Computed values

crystal & space group & functional & result \\
\hline
ordered NbRhSn0.5Ge0.5 & Pm & r²SCAN & per-atom electron population of the occupied Sn(5p) states 2.9; occupied Sn 5p band centre relative to the VBM -2.61 eV; per-atom electron population of the occupied Ge(4s) states 1.4; occupied Ge 4s band centre relative to the VBM -8.66 eV; per-atom electron population of the occupied Ge(4p) states 3.0; occupied Ge 4p band centre relative to the VBM -2.69 eV \\
Ba2CdO2I2 & C2/m & r2SCAN+rVV10 & per-atom electron population of the occupied I(5p) states 5.7; occupied I 5p band centre relative to the VBM -1.31 eV \\
La3Ag2Au & Cmmm & r²SCAN & per-atom electron population of the occupied La(5d) states 2.2; occupied La 5d band centre relative to EF -1.94 eV; per-atom electron population of the occupied La(4f) states 0.2; occupied La 4f band centre relative to EF -1.72 eV; per-atom electron population of the occupied Ag(4d) states 9.7; occupied Ag 4d band centre relative to EF -5.03 eV \\
Eu2Co3O8 & C2/m & r2SCAN+U & per-atom electron population of the occupied O(2p) states 4.9; occupied O 2p band centre relative to the VBM -3.06 eV \\
ZrTi2Ru3 & P4/mmm & r²SCAN & per-atom electron population of the occupied Zr(4d) states 3.0; occupied Zr 4d band centre relative to EF -3.02 eV; per-atom electron population of the occupied Ti(3d) states 2.7; occupied Ti 3d band centre relative to EF -2.71 eV; per-atom electron population of the occupied Ru(4d) states 7.4; occupied Ru 4d band centre relative to EF -2.94 eV \\
Zr4MnGa3 & Pmm2 & r²SCAN & per-atom electron population of the occupied Ga(4p) states 2.5; occupied Ga 4p band centre relative to EF -2.29 eV \\
Li3Sc3TiTe8 & R-3m & r2SCAN+rVV10 & per-atom electron population of the occupied Sc(3d) states 1.7; per-atom electron population of the occupied Ti(3d) states 2.6; occupied Ti 3d band centre relative to the VBM -2.56 eV; per-atom electron population of the occupied Te(5s) states 1.8; occupied Te 5s band centre relative to the VBM -11.03 eV; per-atom electron population of the occupied Te(5p) states 4.7 \\
BaAg4Ga2 & Cmmm & r²SCAN & per-atom electron population of the occupied Ba(5p) states 6.0; occupied Ba 5p band centre relative to EF -13.59 eV; per-atom electron population of the occupied Ag(4d) states 9.8; occupied Ag 4d band centre relative to EF -4.89 eV; per-atom electron population of the occupied Ga(4s) states 1.4; occupied Ga 4s band centre relative to EF -6.34 eV \\
CaLaRh2Al & Imm2 & r²SCAN & per-atom electron population of the occupied Al(3p) states 2.1; occupied Al 3p band centre relative to EF -2.73 eV \\
FeInGaO4 & Imma & r2SCAN+U & per-atom electron population of the occupied Ga(4s) states 0.5; occupied Ga 4s band centre relative to the VBM -7.18 eV; per-atom electron population of the occupied Ga(4p) states 0.8; occupied Ga 4p band centre relative to the VBM -5.02 eV; per-atom electron population of the occupied O(2p) states 5.0; occupied O 2p band centre relative to the VBM -3.99 eV \\
La3Pd2Au4 & C2/m & r²SCAN & per-atom electron population of the occupied Au(5d) states 9.6; occupied Au 5d band centre relative to EF -4.77 eV \\
TiNb3S6 & P6322 & r²SCAN & per-atom electron population of the occupied Ti(3d) states 2.7; occupied Ti 3d band centre relative to EF -2.95 eV; per-atom electron population of the occupied Nb(4d) states 4.2; per-atom electron population of the occupied S(3p) states 4.5; occupied S 3p band centre relative to EF -4.57 eV \\
Ca4Sb2Te & I-42d & r2SCAN+rVV10 & per-atom electron population of the occupied Te(5p) states 5.3; occupied Te 5p band centre relative to the VBM -2.93 eV \\
RbScGeCl6 & P312 & r2SCAN+rVV10 & per-atom electron population of the occupied Rb(4p) states 6.0; occupied Rb 4p band centre relative to the VBM -9.35 eV; per-atom electron population of the occupied Sc(3d) states 1.5; per-atom electron population of the occupied Ge(4s) states 2.0; occupied Ge 4s band centre relative to the VBM -5.32 eV; per-atom electron population of the occupied Ge(4p) states 1.5 \\
Tl8S3I2 & C2/m & r2SCAN+rVV10 & per-atom electron population of the occupied Tl(6s) states 1.8; occupied Tl 6s band centre relative to the VBM -4.56 eV; per-atom electron population of the occupied Tl(6p) states 1.1; per-atom electron population of the occupied S(3p) states 4.6; occupied S 3p band centre relative to the VBM -1.90 eV; per-atom electron population of the occupied I(5p) states 5.2 \\
FeNi6Cu & P-6m2 & r²SCAN & per-atom electron population of the occupied Fe(3d) states 6.6; occupied Fe 3d band centre relative to EF -3.60 eV; per-atom electron population of the occupied Ni(3d) states 8.8; occupied Ni 3d band centre relative to EF -2.27 eV; per-atom electron population of the occupied Cu(3d) states 9.7; occupied Cu 3d band centre relative to EF -3.02 eV \\
RhRuSe4 & P21/c & r²SCAN & per-atom electron population of the occupied Rh(4d) states 8.1; occupied Rh 4d band centre relative to EF -3.46 eV; per-atom electron population of the occupied Ru(4d) states 7.2; occupied Ru 4d band centre relative to EF -3.01 eV; per-atom electron population of the occupied Se(4p) states 4.1; occupied Se 4p band centre relative to EF -5.05 eV \\
Ag2GeS3 & Imm2 & r²SCAN & per-atom electron population of the occupied Ag(4d) states 9.8; occupied Ag 4d band centre relative to the VBM -3.49 eV; per-atom electron population of the occupied Ge(4s) states 1.2; occupied Ge 4s band centre relative to the VBM -10.77 eV; per-atom electron population of the occupied Ge(4p) states 2.1; per-atom electron population of the occupied S(3p) states 4.7 \\
La2MgAu4Si3 & P-4m2 & r²SCAN & per-atom electron population of the occupied La(5d) states 2.3; occupied La 5d band centre relative to EF -2.59 eV; per-atom electron population of the occupied La(4f) states 0.2; occupied La 4f band centre relative to EF -2.08 eV; per-atom electron population of the occupied Au(5d) states 9.6; occupied Au 5d band centre relative to EF -5.48 eV \\
MoCr2Ga & Ama2 & r²SCAN & per-atom electron population of the occupied Mo(4d) states 5.4; occupied Mo 4d band centre relative to EF -2.51 eV; per-atom electron population of the occupied Cr(3d) states 5.1; occupied Cr 3d band centre relative to EF -2.13 eV; per-atom electron population of the occupied Ga(4s) states 1.1; occupied Ga 4s band centre relative to EF -7.61 eV \\
Zn2NF & Pna21 & r²SCAN & per-atom electron population of the occupied Zn(3d) states 9.9; occupied Zn 3d band centre relative to the VBM -5.29 eV; per-atom electron population of the occupied N(2p) states 4.9; occupied N 2p band centre relative to the VBM -2.39 eV; per-atom electron population of the occupied F(2p) states 5.8; occupied F 2p band centre relative to the VBM -4.10 eV \\
Sc2MnGa8 & P4/mmm & r²SCAN & per-atom electron population of the occupied Sc(3d) states 2.1; occupied Sc 3d band centre relative to EF -2.37 eV; per-atom electron population of the occupied Mn(3d) states 5.8; occupied Mn 3d band centre relative to EF -2.73 eV; per-atom electron population of the occupied Ga(4s) states 1.1; occupied Ga 4s band centre relative to EF -6.61 eV \\
K7(P6O18)(NO3)·H2O & P1 & r²SCAN & per-atom electron population of the occupied K(3p) states 6.0; occupied K 3p band centre relative to the VBM -10.93 eV; per-atom electron population of the occupied P(3p) states 1.2; occupied P 3p band centre relative to the VBM -5.47 eV; per-atom electron population of the occupied N(2p) states 1.8; occupied N 2p band centre relative to the VBM -7.59 eV \\
Ba2MnSe2F2 & P-4m2 & r²SCAN & per-atom electron population of the occupied Ba(5p) states 6.0; occupied Ba 5p band centre relative to the VBM -12.02 eV; per-atom electron population of the occupied Mn(3d) states 5.4; occupied Mn 3d band centre relative to the VBM -2.29 eV; per-atom electron population of the occupied Se(4p) states 5.2; occupied Se 4p band centre relative to the VBM -1.47 eV \\